DFT results

Ca4As2S (space group I-42d) by r2SCAN → maximum Pockels coefficient r_max 1.37 pm/V, maximum n³r 26.5 pm/V, maximum n³r/ε with ε along the applied field 1.43 pm/V
SnGe2Si (space group I-42d) by r2SCAN → maximum Pockels coefficient r_max 0.44 pm/V, maximum n³r 28.7 pm/V, maximum n³r/ε with ε along the applied field 1.75 pm/V
Zn4B6O12Se (space group I-43m) by r2SCAN → maximum Pockels coefficient r_max 0.46 pm/V, maximum n³r 2.83 pm/V, maximum n³r/ε with ε along the applied field 0.37 pm/V, n 1.829
KYGeS4 (space group P21) by r2SCAN and r2SCAN+rVV10 → maximum Pockels coefficient r_max 3.70 pm/V, maximum n³r 38.8 pm/V, maximum n³r/ε with ε along the applied field 3.59 pm/V
wurtzite boron monophosphide by r2SCAN → maximum Pockels coefficient r_max 0.20 pm/V, maximum n³r 5.16 pm/V, maximum n³r/ε with ε along the applied field 0.59 pm/V
alpha-tellurium(IV) oxide by r2SCAN → maximum Pockels coefficient r_max 0.51 pm/V, maximum n³r 5.85 pm/V, maximum n³r/ε with ε along the applied field 0.30 pm/V
GaInZnSeS3 (space group P1) by r2SCAN → maximum Pockels coefficient r_max 3.99 pm/V, maximum n³r 54.5 pm/V, maximum n³r/ε with ε along the applied field 5.94 pm/V
In5AgSe4S4 (space group P-42m) by r2SCAN and r2SCAN+rVV10 → maximum Pockels coefficient r_max 5.02 pm/V, maximum n³r 84.6 pm/V, maximum n³r/ε with ε along the applied field 8.17 pm/V